Calculated properties

crystal  space group  system  theory  result
USe₂Cl  #63  -  r2SCAN+rVV10  normalized first moment of the occupied Cl 3p projected density of states about EF -4.06 eV
In₄Ag(100)  #87  10.3 Å film  r2SCAN  WF 4.15 eV
Zn₃Ni₄Si  #123  -  r2SCAN  Ni–Si nearest-neighbor distance 2.34 Å; Ni–Zn nearest-neighbor distance 2.49 Å
Pd₃ZrHf₂  #123  -  r2SCAN  bulk modulus B 141 GPa